| Formula | Symmetry | Case | experiment | Theory | Result |
|---|---|---|---|---|---|
| Mn3Mg2Ge3 | P6_3/mcm, no. 193 | - | - | DFT (r2SCAN) | density 5.03 g/cm³; energy above competing phases 165 meV/atom; cohesive energy 3.19 eV/atom; states at Fermi level 0.29 per eV per atom |
| NiRaO2 | Cmcm, no. 63 | - | - | r²SCAN+U | density 7.13 g/cm³; energy above competing phases 47 meV/atom |
| rhombohedral indium zinc sulfide | - | - | density 4.42 g/cm³ ((III)a layered polytype) | r²SCAN+rVV10 | density 4.42 g/cm³; energy above competing phases 79 meV/atom; cohesive energy 3.51 eV/atom |
| Ga3Co2 | P-3m1, no. 164 | - | - | DFT (r2SCAN) | density 8.06 g/cm³; energy above competing phases 33 meV/atom; cohesive energy 3.76 eV/atom; states at Fermi level 0.62 per eV per atom |
| AlCuMn2Ti2 | C2/m, no. 12 | - | - | DFT (r2SCAN) | density 5.52 g/cm³; cohesive energy 4.12 eV/atom; states at Fermi level 0.44 per eV per atom |
| rosiaite-type nickel(II) antimonate | P-31m, no. 162 | - | - | DFT (r2SCAN) | density 6.46 g/cm³; energy above competing phases 105 meV/atom; cohesive energy 4.39 eV/atom |
| PtLaSrAs | R3m, no. 160 | - | - | r²SCAN+rVV10 | density 7.13 g/cm³; cohesive energy 5.08 eV/atom |
| actinium(III) iodide | P6_3/m, no. 176 | - | - | DFT (r2SCAN) | density 5.84 g/cm³; energy above competing phases -304 meV/atom |
| SrZnSi | P-6m2 | - | SrZnSi (Ni2In type, P63/mmc): density 4.13 g/cm³ (direct density measurement) | DFT (PBEsol) | density 4.31 g/cm³; states at Fermi level 0.41 per eV per atom |
| CrMnCsBr6 | F-43m, no. 216 | - | - | r²SCAN+U+rVV10 | density 4.24 g/cm³; energy above competing phases 162 meV/atom |
| LaCl3 | P63/mmc | - | LaCl3 (P63/m): cohesive energy 4.84 eV per atom (heats of formation); LaCl3 (hexagonal, P63/m): density 3.842 g/cm³ (293 K) | DFT (r2SCAN) | density 4.14 g/cm³; energy above competing phases 154 meV/atom; cohesive energy 4.60 eV/atom |
| β-iron monoboride | - | - | density 6.75 g/cm³ | DFT (PBE) | density 6.96 g/cm³; energy above competing phases 9 meV/atom; cohesive energy 5.96 eV/atom; states at Fermi level 0.83 per eV per atom |
| RuFe3La4O12 | P-1, no. 2 | - | - | r²SCAN+U | density 6.85 g/cm³; energy above competing phases 16 meV/atom |
| Ru2Gd5O12 | C2/m, no. 12 | - | - | DFT (r2SCAN) | density 7.59 g/cm³; energy above competing phases -29 meV/atom; cohesive energy 6.44 eV/atom |
| GdLiO2 | P2_1/c, no. 14 | - | - | DFT (r2SCAN) | density 5.99 g/cm³; cohesive energy 5.88 eV/atom |
| Sn2MnLi3O7 | C2/c, no. 15 | - | - | r²SCAN+U | density 5.06 g/cm³; energy above competing phases 68 meV/atom |
| Li2PtP | R-3m | - | - | DFT (r2SCAN) | density 6.74 g/cm³; energy above competing phases -25 meV/atom; states at Fermi level 0.27 per eV per atom |
| Pb5Ti3Ba | P6/mmm, no. 191 | without spin polarization | - | DFT (r2SCAN) | density 9.25 g/cm³; cohesive energy 3.60 eV/atom; states at Fermi level 0.62 per eV per atom |
| K3RbBH4 | P-4m2, no. 115 | without spin polarization | - | DFT (r2SCAN) | density 1.15 g/cm³; cohesive energy 2.37 eV/atom; states at Fermi level 0.281 per eV per atom |
| K3Ta3O6(BO3)2 | P-62m | - | density 5.61 g/cm³ (single crystal, measured density) | r²SCAN+rVV10 | density 5.58 g/cm³; energy above competing phases -2 meV/atom; cohesive energy 6.63 eV/atom |
| In6HgGd | Fm-3m, no. 225 | - | - | DFT (r2SCAN) | density 8.53 g/cm³; energy above competing phases 48 meV/atom; cohesive energy 2.58 eV/atom; states at Fermi level 0.52 per eV per atom |
| NiCs4O5 | P-1, no. 2 | - | - | r²SCAN+U | density 4.68 g/cm³; energy above competing phases 43 meV/atom |
| SnIn7Ca | Cmmm, no. 65 | - | - | DFT (r2SCAN) | density 6.76 g/cm³; cohesive energy 2.63 eV/atom; states at Fermi level 0.44 per eV per atom |
| MnTiO5P | C2/c, no. 15 | - | - | DFT (r2SCAN) | density 3.81 g/cm³; energy above competing phases 46 meV/atom; cohesive energy 5.79 eV/atom |